Mg3P (space group Pm-3m) was studied in DFT (r2SCAN), where its unit cell volume equals 74.50 Å³, its number of formula units Z equals 1 and its volume per atom equals 18.62 Å³. Within DFT (PBE), TlGaSe2 (space group I222) is found to have a unit cell volume (16 atoms) of 441.2 Å³. PbV2O6 (space group C2/m) was studied in DFT (PBEsol), where its unit cell volume equals 282.1 Å³, its number of formula units Z equals 2 and its volume per atom equals 15.67 Å³. CoNi3Ge2Si2 (space group Amm2) was studied in SevenNet-0 (machine-learned potential), where its cell volume V equals 198.3 Å³ and its number of atoms in the cell equals 16. Within DFT (r2SCAN), TiCoCuIr (space group F-43m) (remark: doubtful) is found to have a cell volume of 211.2 Å³, a number of formula units Z of 4 and a volume per atom of 13.20 Å³. Within rVV10, WPtS2Se2 (space group C2/m) is found to have a cell volume V of 255.9 Å³ and a number of atoms in the cell of 12. SrSnB2S6 (space group R-3) was studied in DFT (r2SCAN), where its unit cell volume (hexagonal axes) equals 678.6 Å³, its number of atoms in the cell equals 30 and its volume per atom equals 22.62 Å³. Within DFT (PBEsol), TaNbRu2Co2 (space group Imm2) is found to have a volume of the unit cell of 164.1 Å³ and a number of atoms in the cell of 12. Within DFT-LDA, PtPb2 (space group P-3m1) is found to have a unit cell volume of 74.89 Å³ and a number of atoms in the cell of 3. Within DFT (r2SCAN), Ca3LaGaSb4 (space group Pmmm) is found to have a cell volume (9 atoms) of 281.7 Å³. Within SG4, KZrF5 (space group Immm) is found to have a unit cell volume (14 atoms) of 289.6 Å³. Within revPBE0+SOC, Pb3Sn2S3Se2 (space group R3m) is found to have a unit cell volume (hexagonal axes) of 843.6 Å³, a number of atoms in the cell of 30 and a volume per atom of 28.12 Å³. CuGaC4N4 (space group P-43m) was studied in hybrid DFT (HSE06), where its unit cell volume (Z = 1) equals 202.0 Å³. Within PET-OMat-S (machine-learned potential), NaLiBe2P2 (space group P-3m1) is found to have a unit cell volume of 93.24 Å³ and a number of atoms in the cell of 6. Ir2Ni5Pt7Ag2 (space group I-42m) was studied in PET-OMat-S (machine-learned potential), where its conventional cell volume equals 458.7 Å³ and its number of formula units Z equals 2. CoAuF6 (space group P-1) was studied in r2SCAN+U+rVV10, where its cell volume (8 atoms) equals 104.2 Å³. Within DFT (PBEsol), TaCo5Cu2 (space group I4/mmm) (remark: doubtful: it relaxed to a cell whose proportions differ from the given one's by over 8%) is found to have a unit cell volume of 180.9 Å³ and a number of atoms in the cell of 16. ZnHfN2 (space group R-3m) was studied in DFT (PBEsol), where its unit cell volume (hexagonal axes, Z = 3) equals 131.9 Å³. Al2SiS (space group I-42d) was studied in DFT-LDA, where its volume of the unit cell equals 335.3 Å³ and its number of atoms in the cell equals 16. InAlN2 (space group P-6m2) was studied in DFT (PBE), where its volume of the conventional unit cell (4 atoms) equals 51.82 Å³. Si was studied in Tersoff (force field), where its cell volume V equals 160.0 Å³ and its number of atoms in the cell equals 8. SrCdPb (space group C2/m) was studied in DFT (r2SCAN), where its volume of the conventional unit cell (Z = 4) equals 370.4 Å³ and its volume per atom equals 30.87 Å³. Within DFT (PBE), Pt5Pd3Si8 (space group Pm) is found to have a volume of the conventional unit cell of 245.0 Å³ and a number of atoms in the cell of 16. FeNbO3F (space group P21/m) was studied in r2SCAN+U, where its conventional cell volume (Z = 2) equals 149.9 Å³. Within PET-OMAD-S (machine-learned potential), Al4NAs2Sb (space group I-4) is found to have a volume of the unit cell (Z = 2) of 321.7 Å³ and a volume per atom of 20.10 Å³. Within hybrid DFT (HSE06), RbAlP (space group C2/m) is found to have a volume of the conventional unit cell of 312.0 Å³ and a number of formula units Z of 4. VMo2 (space group Cmcm) was studied in vdW-DF2, where its unit cell volume (Z = 4) equals 190.2 Å³. Within DFT (r2SCAN), Mg2ZnO3 (space group Immm) is found to have a volume of the unit cell (Z = 2) of 113.2 Å³ and a volume per atom of 9.437 Å³. Ca3Ru2MnO9 (space group P1) was studied in PBE+U, where its unit cell volume (Z = 1) equals 179.7 Å³. Within DFT (PBEsol), MgAgAlSe3 (space group Cm) is found to have a unit-cell volume of 298.2 Å³ and a number of formula units Z of 2. Within DFT (PBEsol), AlGa3N2PSb (space group Imm2) is found to have a cell volume V of 536.9 Å³ and a number of formula units Z of 4. Within PET-MAD-S 1.6 (machine-learned potential), AuIn3Sb2Te2 (space group P-4m2) is found to have a cell volume (8 atoms) of 272.9 Å³.